Computed values

Calculations on rhodium metal (Rh) in #225 with LDA yield a unit cell volume (4 atoms) of 53.10 Å³.